[r2SCAN+rVV10] amorphous Ge–Sb–Se (13 at.% Ge, 46 at.% Sb and 41 at.% Se) (remark: a learned potential made the glass): mean Z*_Ge = 2.06 e, mean Z*_Sb = 1.47 e, mean Z*_Se = -2.32 e
[r2SCAN+rVV10] amorphous Ge–As–Te (30 at.% Ge, 6 at.% As and 64 at.% Te) (remark: a learned potential made the glass): mean Z*_As = 0.92 e, mean Z*_Ge = 2.01 e, mean Z*_Te = -1.06 e
[r2SCAN+rVV10] amorphous Al70B25Zr5 oxynitride with 23% N (remark: a learned potential made the glass): mean Z*_Al = 2.77 e, mean Z*_B = 2.06 e, mean Z*_N = -2.15 e, mean Z*_O = -1.90 e, mean Z*_Zr = 4.55 e
[r2SCAN+rVV10] amorphous Hf-Mg-Zr-Si-O-N (cation ratio Hf:Mg:Zr:Si = 62:17:15:6, N/(N+O) = 0.11) (remark: a learned potential made the glass): mean Z*_Hf = 4.86 e, mean Z*_Mg = 2.17 e, mean Z*_N = -2.93 e, mean Z*_O = -2.44 e, mean Z*_Si = 3.49 e, mean Z*_Zr = 4.89 e
[r2SCAN+rVV10] amorphous SiZnOx (Si:Zn = 65:35) (remark: a learned potential made the glass): mean Z*_O = -1.69 e, mean Z*_Si = 3.21 e, mean Z*_Zn = 1.99 e
[r2SCAN+rVV10] amorphous Sb50S25Se25 (remark: a learned potential made the glass): mean Z*_S = -2.47 e, mean Z*_Sb = 2.43 e, mean Z*_Se = -2.33 e
[r2SCAN+rVV10] amorphous NbWTiSiOx (Nb:W:Ti:Si = 51:22:20:7) (remark: a learned potential made the glass): mean Z*_Nb = 6.29 e, mean Z*_O = -2.36 e, mean Z*_Si = 4.33 e, mean Z*_Ti = 5.20 e, mean Z*_W = 5.83 e
[r2SCAN+rVV10] amorphous InAlSiSnOx (In:Al:Si:Sn = 68:20:6:6) (remark: a learned potential made the glass): mean Z*_Al = 2.85 e, mean Z*_In = 3.24 e, mean Z*_O = -2.06 e, mean Z*_Si = 3.28 e, mean Z*_Sn = 3.96 e
[r2SCAN+rVV10] amorphous Si-Al-O-N (cation ratio Si:Al = 53:47, N/(N+O) = 0.25) (remark: a learned potential made the glass): mean Z*_Al = 2.71 e, mean Z*_N = -2.14 e, mean Z*_O = -1.81 e, mean Z*_Si = 3.20 e
[r2SCAN+rVV10] amorphous TaHfOx (Ta:Hf = 60:40) (remark: a learned potential made the glass): mean Z*_Hf = 5.28 e, mean Z*_O = -2.48 e, mean Z*_Ta = 5.96 e
[r2SCAN+rVV10] amorphous HfAlTiOx (Hf:Al:Ti = 53:39:8) (remark: a learned potential made the glass): mean Z*_Al = 3.04 e, mean Z*_Hf = 4.86 e, mean Z*_O = -2.28 e, mean Z*_Ti = 4.49 e
[r2SCAN+rVV10] amorphous AlHfOx (Al:Hf = 68:32) (remark: a learned potential made the glass): mean Z*_Al = 2.89 e, mean Z*_Hf = 4.64 e, mean Z*_O = -2.08 e